First-principles data

[r2SCAN+rVV10] CdSnS2 in P4/mmm, no. 123: energy of formation = -0.62 eV/atom
[BLYP] bismuth iron molybdate (Bi3FeMo2O12) in C2/c, no. 15: energy of formation = -1.71 eV/atom
[r2SCAN] NiRu4Ga5 in P4/mmm, no. 123: energy of formation = -0.35 eV/atom
[AM05] CrCo5 in P4/mmm, no. 123 (remark: doubtful: it includes the strain energy of another functional's geometry): energy of formation = 0.07 eV/atom
[r2SCAN] ZrZn11 in I41/amd: energy of formation = -0.12 eV/atom
[OFR2] BaAgSi3 in I4mm, no. 107: energy of formation = -0.24 eV/atom
[OFR2] HfTi2GeO8 in C2/m, no. 12: energy of formation = -2.90 eV/atom
[LDA] MgZr2Al in P4/mmm: energy of formation = -0.24 eV/atom